{"formula": "ordered Hf₀.₅Ti₀.₅Rh₃", "sg": "P4/mmm, tetragonal", "xc": "HSE", "DOS near E_F (about ±0.2 eV) [states/eV per atom]": 0.601}
{"formula": "ZnIrCrTi", "sg": "F4̄3m, cubic", "case": "ε_[001] = -3%, uniaxial", "xc": "rSCAN", "DOS near E_F (about ±0.2 eV) [states/eV per atom]": 0.103, "spin polarisation in the vicinity of the Fermi level [%]": 54.81, "maximum site-projected spin moment [Bohr magnetons]": 2.940}
{"formula": "SnNiRu₂", "sg": "P4/mmm, tetragonal", "xc": "r²SCAN", "DOS near E_F (about ±0.2 eV) [states/eV per atom]": 0.703, "Fermi-surface average of v_F [10⁵ m/s]": 3.358}
{"formula": "Sn₄NiPd", "sg": "P4/mmm, tetragonal", "case": "at 2 GPa", "xc": "LDA", "DOS near E_F (about ±0.2 eV) [states/eV per atom]": 0.412}
{"formula": "ordered Ga₀.₅Al₀.₅Ni", "sg": "Fm3̄m, cubic", "xc": "LDA", "DOS near E_F (about ±0.2 eV) [states/eV per atom]": 0.406, "Fermi-surface average of v_F [10⁵ m/s]": 7.409, "Hill shear modulus [GPa]": 64.78, "Young's modulus (Voigt–Reuss–Hill average) [GPa]": 173.6, "C11 [GPa]": 213.5, "C12 [GPa]": 163.7}
{"formula": "PtCa₂LaBa", "sg": "P4/mmm, tetragonal", "case": "in the unit cell of BaSrCa₂Pt", "xc": "GGA-PBEsol", "DOS near E_F (about ±0.2 eV) [states/eV per atom]": 0.866, "direction-averaged Drude plasma frequency [eV]": 2.633, "intraband plasma energy for polarisation parallel to the basal plane [eV]": 2.494, "intraband plasma energy for polarisation parallel to the c axis [eV]": 2.892, "bulk resistivity × MFP, directional mean [10⁻¹⁶ Ω m²]": 27.58, "in-plane ρλ product [10⁻¹⁶ Ω m²]": 30.82}
{"formula": "ordered Nb₀.₂Ta₀.₈", "sg": "I4/mmm, tetragonal", "xc": "MS-B86bl", "DOS near E_F (about ±0.2 eV) [states/eV per atom]": 1.337}
{"formula": "VNiGa2", "sg": "P4/mmm", "xc": "GGA-PBEsol", "DOS near E_F (about ±0.2 eV) [states/eV per atom]": 0.535, "Fermi-surface average of v_F [10⁵ m/s]": 3.445, "Hill shear modulus [GPa]": 63.62, "Young's modulus (Voigt–Reuss–Hill average) [GPa]": 169.8, "C11 [GPa]": 267.2, "C12 [GPa]": 88.00}
{"formula": "tetragonal OsCoSr₂O₆", "xc": "GGA-PBEsol", "DOS near E_F (about ±0.2 eV) [states/eV per atom]": 0.824, "spin polarisation in the vicinity of the Fermi level [%]": 18.52, "Hill shear modulus [GPa]": 30.65, "Young's modulus (Voigt–Reuss–Hill average) [GPa]": 86.40, "C11 [GPa]": 237.2, "C12 [GPa]": 87.78}
{"formula": "Zn₂VNb₃C₂", "sg": "P3m1, trigonal", "xc": "TPSS", "DOS near E_F (about ±0.2 eV) [states/eV per atom]": 0.455}
{"formula": "fluorite-type nickel disilicide", "xc": "GGA-PBEsol", "DOS near E_F (about ±0.2 eV) [states/eV per atom]": 0.300, "Fermi-surface average of v_F [10⁵ m/s]": 6.602, "Hill shear modulus [GPa]": 51.73, "Young's modulus (Voigt–Reuss–Hill average) [GPa]": 140.0, "C11 [GPa]": 198.9, "C12 [GPa]": 138.8}
{"formula": "Br", "sg": "Immm", "xc": "LDA (VWN)", "DOS near E_F (about ±0.2 eV) [states/eV per atom]": 0.719, "Fermi-surface average of v_F [10⁵ m/s]": 6.631}
{"formula": "CuSiS2Se", "sg": "C2/m", "xc": "rev-vdW-DF2", "DOS near E_F (about ±0.2 eV) [states/eV per atom]": 0.588}
{"formula": "hexagonal FeGe", "sg": "P6/mmm", "case": "-1.5% uniaxial strain along [0001]", "experimental value": "unstrained FeGe (hexagonal, P6/mmm): ordered moment 1.67 μB (for Fe, 4.2 K)", "xc": "r²SCAN", "DOS near E_F (about ±0.2 eV) [states/eV per atom]": 0.536, "spin polarisation in the vicinity of the Fermi level [%]": -0.74, "maximum site-projected spin moment [Bohr magnetons]": 2.336, "elastic strain energy [meV atom⁻¹]": 2.574, "uniaxial stress (tension positive) [GPa]": -3.399}
{"formula": "TaHf₃N₄", "sg": "Pmm2, orthorhombic", "case": "ε_[100] = +2.25%, uniaxial", "xc": "LDA", "DOS near E_F (about ±0.2 eV) [states/eV per atom]": 0.315}
{"formula": "AlCu₃Ag₄", "sg": "I4/mmm, tetragonal", "xc": "r²SCAN", "DOS near E_F (about ±0.2 eV) [states/eV per atom]": 0.284, "Hill shear modulus [GPa]": 33.35, "Young's modulus (Voigt–Reuss–Hill average) [GPa]": 91.81, "C11 [GPa]": 146.0, "C12 [GPa]": 114.2, "C13 [GPa]": 115.7}
{"formula": "AuAgPd₂", "sg": "P2/m, monoclinic", "xc": "MS-PBEl", "DOS near E_F (about ±0.2 eV) [states/eV per atom]": 0.602, "Fermi-surface average of v_F [10⁵ m/s]": 4.739}
{"formula": "TiLaBN", "sg": "P4/nmm, tetragonal", "xc": "LDA", "DOS near E_F (about ±0.2 eV) [states/eV per atom]": 1.084, "maximum site-projected spin moment [Bohr magnetons]": 0.000}
{"formula": "TaAg3Zn2", "sg": "P4/mmm", "xc": "LDA", "DOS near E_F (about ±0.2 eV) [states/eV per atom]": 0.408}
{"formula": "TaTiSi", "sg": "I4/mmm", "xc": "HSE", "DOS near E_F (about ±0.2 eV) [states/eV per atom]": 0.410}
{"formula": "TiMo", "sg": "Pm3̄m, cubic", "xc": "HSE", "DOS near E_F (about ±0.2 eV) [states/eV per atom]": 1.498, "Fermi-surface average of v_F [10⁵ m/s]": 4.935}
{"formula": "FeLaGe₃", "sg": "I4mm, tetragonal", "xc": "GGA-PBEsol", "DOS near E_F (about ±0.2 eV) [states/eV per atom]": 0.494}
{"formula": "Si₇C", "sg": "Pm, monoclinic", "case": "+1% equibiaxial strain in (100)", "xc": "LDA", "DOS near E_F (about ±0.2 eV) [states/eV per atom]": 0.077}
{"formula": "TaYSbO", "sg": "P4/nmm, tetragonal", "xc": "GGA-PBEsol", "DOS near E_F (about ±0.2 eV) [states/eV per atom]": 0.554}